Computed values

LiSm2OsO6 [P21/c] / r2SCAN and HSE06 / maximum polar-mode LO frequency ω$_{LO}$: 701 1/cm
SrLaIn$_{4}$ [Imm2] / r²SCAN / mean Sr Bader volume: 20.9 Å^3 / mean La Bader volume: 27.2 Å^3 / mean In Bader volume: 31.6 Å^3
AlSbO3 [R-3] / r²SCAN / magnetic moment: 0.00 μ_B/atom
monoclinic HfO$_{2}$, point defect $\mathrm{Au_{Hf}}$ / DD-RSH-CAM / emission linewidth at 300 K for hole capture by the -2 charge state: 0.76 eV